Formula & Space group & Functional & Result \\
\hline
NbMnSr2O6 & C2/c, monoclinic & r²SCAN+U & electron DOS effective mass 3.4 m0; Nc at 300 K 1.6e+20 cm^-3; energy distance to the next-lowest conduction band with the same spin orientation 0.39 eV; effective mass of holes 1.2 m0; mh* (DOS) 1.2 m0; effective density of states in the valence band at 300 K 3.3e+19 cm^-3 \\
Ca4GdO10B3 & Cm, monoclinic & r2SCAN & electron DOS effective mass 27 m0; Nc at 300 K 3.6e+21 cm^-3; energy distance to the next-lowest conduction band with the same spin orientation 0.00 eV; effective mass of holes 3.6 m0; mh* (DOS) 3.9 m0; effective density of states in the valence band at 300 K 1.9e+20 cm^-3 \\
Nd2HfS5 & Pnma & r2SCAN & electron DOS effective mass 0.62 m0; Nc at 300 K 1.2e+19 cm^-3; ΔE to next CB 0.56 eV; effective mass of holes 0.67 m0; mh* (DOS) 0.65 m0; effective density of states in the valence band at 300 K 1.3e+19 cm^-3 \\
Na2NpI6 & R-3 & r²SCAN+rVV10 & electron DOS effective mass 11 m0; Nc at 300 K 8.6e+20 cm^-3; energy distance to the next-lowest conduction band with the same spin orientation 0.00 eV; effective mass of holes 7.1 m0; mh* (DOS) 6.3 m0; effective density of states in the valence band at 300 K 3.9e+20 cm^-3 \\
Mg2C3 & C2/m, monoclinic & r2SCAN & electron DOS effective mass 0.53 m0; Nc at 300 K 9.7e+18 cm^-3; ΔE to next CB 0.49 eV; effective mass of holes 1.2 m0; mh* (DOS) 2.2 m0; effective density of states in the valence band at 300 K 8.4e+19 cm^-3 \\
Np2CuLi3S6 & C2/m, monoclinic & r2SCAN & electron DOS effective mass 11 m0; Nc at 300 K 9.2e+20 cm^-3; energy distance to the next-lowest conduction band with the same spin orientation 0.00 eV; effective mass of holes 4.1 m0; mh* (DOS) 3.5 m0; effective density of states in the valence band at 300 K 1.7e+20 cm^-3 \\
CuLuBaTe2Se & Cmcm, orthorhombic & r²SCAN+rVV10 & electron DOS effective mass 0.48 m0; Nc at 300 K 8.4e+18 cm^-3; ΔE to next CB 0.57 eV; effective mass of holes 0.51 m0; mh* (DOS) 0.58 m0; effective density of states in the valence band at 300 K 1.1e+19 cm^-3 \\
CuFe2H2As2O10 & P-1 & r²SCAN+U & electron DOS effective mass 7.6 m0; Nc at 300 K 5.3e+20 cm^-3; energy distance to the next-lowest conduction band with the same spin orientation 0.06 eV; effective mass of holes 9.7 m0; mh* (DOS) 8.4 m0; effective density of states in the valence band at 300 K 6.1e+20 cm^-3 \\
URb2I2Cl4 & I4/mmm, tetragonal & r²SCAN+U & electron DOS effective mass 19 m0; Nc at 300 K 2.1e+21 cm^-3; energy distance to the next-lowest conduction band with the same spin orientation 0.35 eV; E_CBM(opposite spin) − E_CBM 0.92 eV; effective mass of holes 14 m0; mh* (DOS) 8.3 m0 \\
GaCoTb3S7 & P63, hexagonal & r2SCAN & electron DOS effective mass 4.4 m0; Nc at 300 K 2.3e+20 cm^-3; energy distance to the next-lowest conduction band with the same spin orientation 0.48 eV; effective mass of holes 5.0 m0; mh* (DOS) 4.5 m0; effective density of states in the valence band at 300 K 2.4e+20 cm^-3 \\
Mn4FrO8 & C2/m, monoclinic & r²SCAN+U & electron DOS effective mass 6.7 m0; Nc at 300 K 4.4e+20 cm^-3; energy distance to the next-lowest conduction band with the same spin orientation 0.04 eV; E_CBM(opposite spin) − E_CBM 0.17 eV; effective mass of holes 1.5 m0; mh* (DOS) 1.2 m0 \\
Rb2LiUCl6 & Fm-3m & r²SCAN+U & electron DOS effective mass 3.7 m0; Nc at 300 K 1.8e+20 cm^-3; energy distance to the next-lowest conduction band with the same spin orientation 0.00 eV; E_CBM(opposite spin) − E_CBM 0.05 eV; mh* (DOS) 20 m0; effective density of states in the valence band at 300 K 2.2e+21 cm^-3 \\
C8H9NO5S & P-1, triclinic & r²SCAN+rVV10 & electron DOS effective mass 2.5 m0; Nc at 300 K 1e+20 cm^-3; ΔE to next CB 0.44 eV; effective mass of holes 4.2 m0; mh* (DOS) 5.6 m0; effective density of states in the valence band at 300 K 3.3e+20 cm^-3 \\
Cs4SiS4 & P42/nmc, tetragonal & r²SCAN+rVV10 & electron DOS effective mass 1.0 m0; Nc at 300 K 2.6e+19 cm^-3; ΔE to next CB 0.08 eV; effective mass of holes 2.3 m0; mh* (DOS) 6.3 m0; effective density of states in the valence band at 300 K 3.9e+20 cm^-3 \\
double perovskite WFeSr2O6 & - & r²SCAN+U & electron DOS effective mass 6.0 m0; Nc at 300 K 3.7e+20 cm^-3; energy distance to the next-lowest conduction band with the same spin orientation 0.00 eV; effective mass of holes 5.9 m0; mh* (DOS) 13 m0; effective density of states in the valence band at 300 K 1.2e+21 cm^-3 \\
In2MnZnBr6 & P1, triclinic & r²SCAN+U+rVV10 & electron DOS effective mass 2.3 m0; Nc at 300 K 8.5e+19 cm^-3; energy distance to the next-lowest conduction band with the same spin orientation 0.05 eV; effective mass of holes 5.2 m0; mh* (DOS) 7.6 m0; effective density of states in the valence band at 300 K 5.3e+20 cm^-3 \\
Cs3Sn2I2Br5 & I4/mmm & r²SCAN+rVV10 & electron DOS effective mass 0.73 m0; Nc at 300 K 1.6e+19 cm^-3; ΔE to next CB 0.00 eV; effective mass of holes 0.17 m0; mh* (DOS) 0.45 m0; effective density of states in the valence band at 300 K 7.6e+18 cm^-3 \\
MgTa2O6 & P321 & r2SCAN & electron DOS effective mass 5.2 m0; Nc at 300 K 3e+20 cm^-3; ΔE to next CB 0.09 eV; effective mass of holes 3.6 m0; mh* (DOS) 7.6 m0; effective density of states in the valence band at 300 K 5.3e+20 cm^-3 \\
ThCeN2Te & I4mm, tetragonal & r2SCAN & electron DOS effective mass 26 m0; Nc at 300 K 3.3e+21 cm^-3; ΔE to next CB 0.00 eV; effective mass of holes 0.54 m0; mh* (DOS) 2.0 m0; effective density of states in the valence band at 300 K 7e+19 cm^-3 \\
CHKN2 & P212121, orthorhombic & r²SCAN+rVV10 & electron DOS effective mass 0.64 m0; Nc at 300 K 1.3e+19 cm^-3; ΔE to next CB 0.85 eV; effective mass of holes 6.2 m0; mh* (DOS) 5.9 m0; effective density of states in the valence band at 300 K 3.6e+20 cm^-3 \\
MgCuLaSe3 & P21/m, monoclinic & r2SCAN & electron DOS effective mass 0.59 m0; Nc at 300 K 1.1e+19 cm^-3; ΔE to next CB 0.33 eV; effective mass of holes 1.2 m0; mh* (DOS) 2.5 m0; effective density of states in the valence band at 300 K 1e+20 cm^-3 \\
KAgAu2F8 & I-4 & r2SCAN & electron DOS effective mass 8.5 m0; Nc at 300 K 6.2e+20 cm^-3; ΔE to next CB 0.71 eV; effective mass of holes 4.6 m0; mh* (DOS) 14 m0; effective density of states in the valence band at 300 K 1.3e+21 cm^-3 \\
KBaAsO4 & Pnma & r2SCAN & electron DOS effective mass 0.46 m0; Nc at 300 K 7.7e+18 cm^-3; ΔE to next CB 1.13 eV; effective mass of holes 7.2 m0; mh* (DOS) 12 m0; effective density of states in the valence band at 300 K 1.1e+21 cm^-3 \\
CuPtTaO6 & P42nm & r2SCAN & electron DOS effective mass 5.9 m0; Nc at 300 K 3.6e+20 cm^-3; energy distance to the next-lowest conduction band with the same spin orientation 0.00 eV; effective mass of holes 3.8 m0; mh* (DOS) 6.6 m0; effective density of states in the valence band at 300 K 4.2e+20 cm^-3 \\
AlC3NS2Cl5 & P-1, triclinic & r²SCAN+rVV10 & electron DOS effective mass 3.9 m0; Nc at 300 K 1.9e+20 cm^-3; ΔE to next CB 1.20 eV; effective mass of holes 5.8 m0; mh* (DOS) 5.8 m0; effective density of states in the valence band at 300 K 3.5e+20 cm^-3 \\
Mo3Co2Cs2O12 & P212121, orthorhombic & r²SCAN+U & electron DOS effective mass 11 m0; Nc at 300 K 9.1e+20 cm^-3; energy distance to the next-lowest conduction band with the same spin orientation 0.00 eV; mh* (DOS) 18 m0; effective density of states in the valence band at 300 K 1.9e+21 cm^-3; separation of the two highest valence bands in the VBM spin channel 0.00 eV \\
NbFe2Br8 & C2/m, monoclinic & r²SCAN+U+rVV10 & electron DOS effective mass 3.8 m0; Nc at 300 K 1.9e+20 cm^-3; energy distance to the next-lowest conduction band with the same spin orientation 0.00 eV; effective mass of holes 12 m0; mh* (DOS) 11 m0; effective density of states in the valence band at 300 K 9.8e+20 cm^-3 \\
PaGa2BaBr8 & P2/m, monoclinic & r²SCAN+rVV10 & electron DOS effective mass 7.8 m0; Nc at 300 K 5.5e+20 cm^-3; energy distance to the next-lowest conduction band with the same spin orientation 0.00 eV; E_CBM(opposite spin) − E_CBM 0.47 eV; mh* (DOS) 18 m0; effective density of states in the valence band at 300 K 1.9e+21 cm^-3 \\
CaMgSnO4 & Imma & r2SCAN & electron DOS effective mass 0.37 m0; Nc at 300 K 5.5e+18 cm^-3; ΔE to next CB 2.42 eV; effective mass of holes 2.7 m0; mh* (DOS) 3.0 m0; effective density of states in the valence band at 300 K 1.3e+20 cm^-3 \\
HfNiCl6 & P-31c, trigonal & r²SCAN+U+rVV10 & electron DOS effective mass 28 m0; Nc at 300 K 3.7e+21 cm^-3; energy distance to the next-lowest conduction band with the same spin orientation 0.00 eV; effective mass of holes 7.7 m0; mh* (DOS) 15 m0; effective density of states in the valence band at 300 K 1.5e+21 cm^-3 \\
Bi4Au3La3 & I-43d, cubic & r²SCAN+rVV10 & electron DOS effective mass 0.67 m0; Nc at 300 K 1.4e+19 cm^-3; ΔE to next CB 0.45 eV; effective mass of holes 1.2 m0; mh* (DOS) 6.6 m0; effective density of states in the valence band at 300 K 4.2e+20 cm^-3 \\
Pd4Zr2HfSb4 & I-42m, tetragonal & r2SCAN & electron DOS effective mass 0.41 m0; Nc at 300 K 6.5e+18 cm^-3; ΔE to next CB 0.07 eV; effective mass of holes 0.60 m0; mh* (DOS) 1.4 m0; effective density of states in the valence band at 300 K 4.4e+19 cm^-3 \\